First-principles data

Q: What does r2SCAN give for monoclinic TcAcO4Br in #12?
A: The cohesion energy is 5.49 eV/atom, the density ρ is 5.25 g/cm^3 and the formation enthalpy with spin-orbit coupling is -2.271 eV/atom.

Task: estimate the r2SCAN+rVV10 result for a bilayer with ZrSeS on top of WS2.
Answer: areal binding energy 15.6 meV/Å², interlayer distance 3.36 Å and interface dipole energy 0.0690 eV